Simulation summary

* CuGeON (space group Pmc2_1): r2SCAN with spin–orbit coupling (remark: The undoped crystal's own electrons and holes change the coefficient by 10 μV/K or more up to 10¹⁸ per cm³ at 900 K, and the second set's often at heavier doping and lower temperature too. Those values hang on the gap, and on giving electrons and holes the same relaxation time. r2SCAN usually makes a gap too narrow. HSE06 gives these bands a gap of 2.30 eV) undoped carriers of each sign (600 K) 9.4e+14 per cm³, undoped carriers of each sign (900 K) 7.4e+16 per cm³
* LaCuW2O8 (space group P-1): r2SCAN with spin–orbit coupling (remark: The undoped crystal's own electrons and holes change the coefficient by 10 μV/K or more up to 10¹⁸ per cm³ at 900 K, and the second set's often at heavier doping and lower temperature too. Those values hang on the gap, and on giving electrons and holes the same relaxation time. r2SCAN usually makes a gap too narrow. HSE06 gives these bands a gap of 2.64 eV) undoped carriers of each sign (900 K) 1.9e+17 per cm³
* HgCdS2 (space group P3m1): HSE06 with spin–orbit coupling undoped carriers of each sign (900 K) 2.1e+16 per cm³
* bromine monochloride (space group Cmcm): r2SCAN with spin–orbit coupling undoped carriers of each sign (900 K) 4e+15 per cm³